DFT results

According to r2SCAN+rVV10, amorphous Zn56Ga44 oxide (remark: a learned potential made the glass) has a density (d) of 5.363 g/cm³, an elastic modulus (E) of 96.496 GPa, an average coordination number of the cations of 4.324, an average bond length of 1.937 Å and a ΔEf of -1.776 eV/atom.
According to r²SCAN, Ga1 N3 Zn3 (Pca2₁, no. 29) has a theoretical density of 5.83 g/cm³, a decomposition energy (negative if stable) of 40 meV atom⁻¹ and a cohesive energy per atom of 3.26 eV/atom.
At the r2SCAN+D3(BJ) level, Nb1 Ta4 W1 (C2/m, no. 12) (-1.6% biaxial strain in the (010) plane) shows a near-Fermi-level density of states (DOS, window half-width ≈ 0.2 eV) of 1.070 states/eV per atom, a strain energy per atom of 8.946 meV atom⁻¹ and an average of the two in-plane principal stresses (tension taken as positive) of -5.181 GPa.
At the DFT-LDA level, Se7 Si2 Y2 (C2/m, no. 12) shows a V/N of 26.2 Å3/atom.
At the r²SCAN level, Ca1 Cu4 Si2 (I4/mcm, no. 140) shows an orbital-resolved DOS at EF for Ca 3d (eV⁻¹ per Ca atom) of 0.26, an orbital-resolved DOS at EF for Cu 3d (eV⁻¹ per Cu atom) of 0.10 and an orbital-resolved DOS at EF for Si 3p (eV⁻¹ per Si atom) of 0.41.
According to r²SCAN, the (201) facet of IrTe₂ (iridium ditelluride) (C2/m, no. 12) has a surface energy σ of 0.60 J/m^2.
According to r2SCAN+rVV10 with HSE06 band edges, Re(0001)/SnO₂(110) has an electron injection barrier of -0.143 eV.
According to GGA-PBEsol, ordered In₀.₄Al₀.₆P₀.₂As₀.₈ (Imm2, no. 44) has a V/N of 24.3 Å3/atom.
At the r²SCAN level, NbAuZn (P4/nmm) shows a V/N of 16.4 Å3/atom.
According to r²SCAN, In3 Ir2 Y2 Zr1 (Amm2, no. 38) has a lightness in the CIE L*a*b* color space of 79, an a* of 0.00, a b* of 4 and a C*ab of 4.
According to r2SCAN+rVV10, Ba1 S2 Se1 (C2/c, no. 15) has a shortest Se–S bond length of 2.24 Å and a shortest Ba–S bond length of 3.13 Å.
According to r²SCAN, B2 Co3 (Pnnm, no. 58) has a formation energy of -0.18 eV/atom.
According to rev-vdW-DF2, B2S2O9 (C2) (at 1.5 GPa) has a CBM effective mass of 0.68 m_0.
According to r²SCAN, Sc3 Sn1 (Pm3̄m, no. 221) has a lightness in the CIE L*a*b* color space of 73, an a* of 1, a b* of -1 and a C*ab of 1.
According to r2SCAN+rVV10, Na1 O6 Sb1 Sr3 (R3̄c, no. 167) has a V/N of 14.4 Å3/atom.
According to r²SCAN, ScCo6As4 (P-6m2) has a mean net atomic charge of Sc from Bader analysis of 1.62 e, a mean net atomic charge of Co from Bader analysis of 0.10 e and a mean net atomic charge of As from Bader analysis of -0.56 e.